Calculated properties

r²SCAN predicts that cubic Ca₃Cu₄Ga₄ (I-43m, cubic) has a ΔH_f of -0.4 eV per atom.
r²SCAN gives BaHf2F11 (Ibam) a mean Bader atomic volume of barium of 24.4 Å³, a mean Bader atomic volume of hafnium of 9.7 Å³ and a mean Bader atomic volume of fluorine of 15.8 Å³.
r²SCAN gives tetragonal Mg₂CdZnO₄ (P-4m2, tetragonal) a lowest Γ-point phonon frequency excluding acoustic modes (imaginary reported as negative) of 78.92 cm-1, an average ε_∞ of 3.695 and a directionally averaged long-wavelength refractive index of 1.922.
HSE06 gives spinel Cu₃Mn₃O₈ a calculated smallest valence-to-conduction band separation at the same k-point of 0.72 eV.
PBEsol gives the (110) surface of Al2CS (I-42d) (10.6 Å film) a conduction band minimum below the vacuum level of 3.9 eV.
HSE06 gives monoclinic silver pyrosilicate (Ag₆Si₂O₇) (P2/c, monoclinic) a calculated electronic band gap of 1.4 eV.
r²SCAN gives orthorhombic Y₃Zn₂In₃ (Cmcm, orthorhombic) an occupation n_5p per In atom of 2.8 and an occupied In 5p band center relative to the Fermi level of -2.22 eV.
r²SCAN predicts that tetragonal Fe₂WAl (P4/mmm, tetragonal) has an imaginary part of the dielectric constant due to interband transitions at 3 eV of 17 and an imaginary part of the dielectric constant due to interband transitions at 5 eV of 13.
r²SCAN predicts that the (100) surface of NaNi4O8 (C2/m) has a work function φ of 5.4 eV.
PBEsol predicts that rhombohedral Nb₂PtCo₃ (R-3m, rhombohedral) (uniaxially strained by +2% along [1-100]) has a DOS near E_F (about ±0.2 eV) of 1.531 states/eV per atom, an E(ε) − E(0) of 5.200 meV per atom and a σ (uniaxial, tension positive) of 6.235 GPa.
r²SCAN gives Ruddlesden–Popper Sr3Ti2O7 (I4/mmm) an elastic constant C11 of 293 GPa, an elastic constant C12 of 81.4 GPa, an elastic constant C13 of 91.4 GPa, an elastic constant C33 of 273 GPa, an elastic constant C44 of 83.0 GPa and an elastic constant C66 of 102 GPa.
r²SCAN+rVV10 predicts that the WSi₂ (110) [I4/mmm]/Cu (111) [Fm-3m] interface, lattice match 3 has an interfacial work of separation of 3.42 J m⁻², a minimum distance across the interface d_min of 2.31 Å and a work function difference (WSi₂ minus Cu) of -0.636 eV.
r²SCAN predicts that monoclinic Ba₂Rh₂Sn₂N (C2/m, monoclinic) has a DOS at E_F of 0.57 per eV per atom.
r²SCAN gives tetragonal LaInGe₂ (P4₂mc, tetragonal) (remark: metallic, and in good metals electrons carry most of the heat) a Pugh's ratio B/G of 2.43, a compressional wave velocity of 3.71 km s⁻¹, a shear wave velocity of 1.91 km s⁻¹, an average speed of sound of 2.14 km s⁻¹, a T_D of 219 K and a κ_L,min of 0.50 W m⁻¹ K⁻¹.
HSE06 predicts that tetragonal BeGeP₂ (I-42d, tetragonal) has a calculated smallest valence-to-conduction band separation at the same k-point of 1.92 eV.
r²SCAN+U+rVV10 predicts that monoclinic PbMnInCl₅ (C2/c, monoclinic) has a magnitude of m_s(Mn) with SOC of 4.34 Bohr magnetons.
r²SCAN gives Sr2Au3Zn4Al (P-4m2) a volume per atom of 21 A^3/atom.
r²SCAN+rVV10 predicts that SiCNH glass (atomic ratio Si:C:N:H = 33:11:28:28, density 2.725 g/cm³) (remark: a learned potential made the glass; this method failed its lab check; its conductivities tend to be low) has a thermal conductivity (Allen-Feldman, 600 K) of 1.43 W m⁻¹ K⁻¹.
SevenNet-l3i5 (machine-learned potential) gives CaLiZrIn (F-43m) a ΔH_f of -0.1 eV per atom.
r²SCAN+rVV10 predicts that AlSbO3 (R-3) has a Pugh's ratio B/G of 1.38, a compressional wave velocity of 4.52 km s⁻¹, a shear wave velocity of 2.74 km s⁻¹, an average speed of sound of 3.03 km s⁻¹, a T_D of 375 K and a κ_L,min of 0.96 W m⁻¹ K⁻¹.
PBE0 predicts that F on O's site next to Lu on Hf's site in monoclinic HfO2 (P21/c) (remark: at or just beyond a band edge in HSE06) has a charge-state transition level (-1/-2) referenced to the VBM of 6.20 eV and a charge-state transition level (-1/-2) under the CBM of 0.25 eV.
r²SCAN gives a neutral vacant Mo site in cubic GaMo₄Te₄Se₄ (F-43m, cubic) (Mo-rich) an unrelaxed E_form of 2.62 eV and a change in total magnetization of 0.0 Bohr magnetons.
r²SCAN predicts that CaSn2N2 (R-3m) has a r2SCAN gap without SOC of 1.48 eV.
DD-RSH-CAM predicts that H at an interstitial site in monoclinic lead titanate (PbTiO₃) (C2/c, monoclinic) has a charge-state transition level (+1/0) referenced to the VBM of 3.65 eV and a charge-state transition level (0/-1) referenced to the VBM of 3.96 eV.
r²SCAN predicts that orthorhombic NbW (Cmmm, orthorhombic) has a DOS near E_F (about ±0.2 eV) of 0.661 states/eV per atom, an average Fermi velocity of 7.155 10⁵ m/s, a directionally averaged bare plasma frequency of 8.057 eV and a direction-averaged ρλ of 6.802 10⁻¹⁶ Ω m².
AM05 gives CrRu2ZnGa (P4/mmm) (1 + 1 superlattice) a calculated electronic band gap of 0.0 eV.
MGGAC gives IrPt4Ag3 (P3m1) (remark: doubtful) a highest spin magnetic moment among all atomic sites of 0.683 Bohr magnetons.
r²SCAN gives BaPd5Si2 (Immm) a ρ of 8.34 g/cm^3, a decomposition energy ΔE_d (compound minus competing phases) of 4 meV per atom, a cohesive energy (E_coh) of 4.68 eV per atom and a density of states at the Fermi level of 0.42 per eV per atom.
r²SCAN+U gives monoclinic Y₂CoRhO₆ (P2₁/c, monoclinic) a bulk modulus B of 215 GPa.
r²SCAN+rVV10 predicts that Cs2LiAlBi2 (Ibam) has an electron density-of-states effective mass of 0.84 m0, an effective density of states at the conduction band edge at 300 K of 1.9e+19 per cm³, an energy separation to the next conduction band of 0.01 eV, a hole effective mass of 0.78 m0, a hole density-of-states effective mass of 1.2 m0 and a N_V (300 K) of 3.4e+19 per cm³.
r²SCAN and HSE06 gives orthorhombic Cu₃VO₆ (Cmc2₁, orthorhombic) an elastic constant C11 of 201 GPa, an elastic constant C12 of 34.6 GPa, an elastic constant C13 of 63.2 GPa, an elastic constant C22 of 60.6 GPa, an elastic constant C23 of 12.4 GPa and an elastic constant C33 of 166 GPa.
r²SCAN+rVV10 gives triclinic C₆H₈Li₂O₄ (P-1, triclinic) an elastic constant C11 of 32.8 GPa, an elastic constant C12 of 17.4 GPa, an elastic constant C13 of 4.3 GPa, an elastic constant C22 of 45.6 GPa, an elastic constant C23 of 6.2 GPa and an elastic constant C33 of 24.1 GPa.